Task: estimate the r²SCAN result for CoPd3Zn4 [I4/mmm, tetragonal].
Answer: magnetic moment 0.00 μB/atom

Q: What does r²SCAN give for the complex formed by a substitutional N impurity at the O site and a Zn interstitial (N_O–Zn_i) in wurtzite ZnO?
A: The Eb for N_O^0 + Zn_i^2+ → (N_O–Zn_i)^2+ (positive if bound) is 0.44 eV and the Eb for N_O^- + Zn_i^2+ → (N_O–Zn_i)^+ (positive if bound) is 1.50 eV.